DFT results

Crystal & Space group & Theory & Result & observed \\
\hline
La2MnFeO6 & P-1 & r²SCAN+U & shear modulus 58.4 GPa; Young's modulus 157 GPa; Poisson ratio 0.35; density 6.74 g/cm³; hydrostatic bulk modulus 168 GPa; universal anisotropy index 0.67 & - \\
Re4OsC & Pmm2 & r2SCAN & shear modulus 240 GPa; Young's modulus 603 GPa & - \\
SrMg2In9 & P4/mmm & r2SCAN & shear modulus 12.0 GPa; Young's modulus 32.9 GPa; Poisson ratio 0.37; density 6.33 g/cm³; hydrostatic bulk modulus 42.2 GPa; universal anisotropy index 0.20 & - \\
LaPt2GeSb & P2_1/m & r2SCAN & shear modulus 34.6 GPa; Young's modulus 95.1 GPa; Poisson ratio 0.37; density 11.4 g/cm³; hydrostatic bulk modulus 126 GPa; universal anisotropy index 2.0 & - \\
AsS2 & P2_1 & r²SCAN+rVV10 & shear modulus 12 GPa; Young's modulus 30 GPa & - \\
cubic BP & - & r²SCAN+U+rVV10 & shear modulus 174 GPa; Young's modulus 390 GPa & shear modulus 136 GPa, Young's modulus 324 GPa \\
Rb2Se2 & P-62m & r²SCAN+rVV10 & shear modulus 7.7 GPa; Young's modulus 20.0 GPa; Poisson ratio 0.30; density 3.58 g/cm³; hydrostatic bulk modulus 16.3 GPa; universal anisotropy index 0.48 & - \\
Y3Ni6Ge2 & Im-3m & r2SCAN & shear modulus 68.4 GPa; Young's modulus 173 GPa; Poisson ratio 0.26; density 7.42 g/cm³; hydrostatic bulk modulus 122 GPa; universal anisotropy index 0.27 & - \\
La2Ni3Rh & R-3m & r2SCAN & shear modulus 30 GPa; Young's modulus 82 GPa & - \\
Ba8Bi5Sb & I-4 & r²SCAN+rVV10 & shear modulus 14.1 GPa; Young's modulus 36.4 GPa; Poisson ratio 0.29; density 6.38 g/cm³; hydrostatic bulk modulus 28.5 GPa; universal anisotropy index 0.55 & - \\
Ti3Mo2C3N2 & P6_3/mmc & r2SCAN & shear modulus 223 GPa; Young's modulus 541 GPa & - \\
MnHPO3 & P2_1/c & r²SCAN+U & shear modulus 27.1 GPa; Young's modulus 70.8 GPa; Poisson ratio 0.30; density 3.15 g/cm³; hydrostatic bulk modulus 59.9 GPa; universal anisotropy index 0.29 & - \\